Within r2SCAN, Cr5B4 in No. 191 is found to have a unit cell volume of 156.2 Å³ and a number of atoms in the cell of 18.
Rh4TiHf3 in No. 123 was studied in r2SCAN, where its unit cell volume equals 132.6 Å³ and its number of formula units Z equals 1.
Within SevenNet-l3i5 (machine-learned potential), CrNb3ZrN5 in No. 44 is found to have a unit cell volume (20 atoms) of 216.4 Å³.
Within PET-OMat-S (machine-learned potential), Al2WTi3 in No. 123 is found to have a unit cell volume of 97.65 Å³ and a number of atoms in the cell of 6.
Al3PAs2 in No. 44 was studied in PET-OMat-S (machine-learned potential), where its unit cell volume equals 271.2 Å³, its number of atoms in the cell equals 12 and its volume per atom equals 22.60 Å³.
Within LDA, V6AgNi in Pm-3 is found to have a unit cell volume of 101.7 Å³ and a number of atoms in the cell of 8.
TaAl in Pm-3m was studied in r2SCAN, where its unit cell volume equals 33.13 Å³ and its number of formula units Z equals 1.
Within SevenNet-0 (machine-learned potential), Nb3CoS6 in No. 182 is found to have a unit cell volume (20 atoms) of 339.4 Å³.